Calculated properties

1. TiHfSe3Te (Pm): rVV10 unit cell volume 154.6 Å³, number of atoms in the cell 6
2. B2 ScRu (Pm-3m): r2SCAN meta-GGA unit cell volume (Z = 1) 32.57 Å³
3. CuNiMnTe3 (P21/m): r2SCAN+rVV10 unit cell volume 273.8 Å³, number of formula units Z 2
4. Tl2YBiS4 (P2/m): r2SCAN meta-GGA unit cell volume (8 atoms) 214.4 Å³
5. Au5Ag2CuPt4 (Amm2): r2SCAN meta-GGA unit cell volume (Z = 2) 390.0 Å³
6. NbZrN2 (C2/m): r2SCAN+D3(BJ) unit cell volume (Z = 2) 90.04 Å³
7. CrPO4F (C2/c): r2SCAN+U unit cell volume (28 atoms) 326.8 Å³, volume per atom 11.67 Å³
8. Nb2Mn3Al (P63/mmc): DFT (PBEsol) unit cell volume 160.2 Å³, number of formula units Z 2
9. ReCdF6 (P4/m): r2SCAN meta-GGA unit cell volume (8 atoms) 138.3 Å³
10. Zn2Cd2S3Te (R3m): MACE-MPA-0 (machine-learned potential) unit cell volume (hexagonal axes) 606.5 Å³, number of formula units Z 3
11. TlHg2CsTe2Se2 (C2): PET-MAD-S 1.6+D3(BJ) (machine-learned potential) unit cell volume 602.3 Å³, number of formula units Z 2
12. ZnCu2SiTe4 (P1): r2SCAN meta-GGA unit cell volume (16 atoms) 425.5 Å³